{"compound": "ordered Ba₀.₅Ca₀.₅Be₂P₂", "space_group": "#65", "method": "diffusion Monte Carlo on cohesion (with LDA's fixed nodes, against r2SCAN)", "DMC correction to the cohesive energy [eV per atom]": -0.25}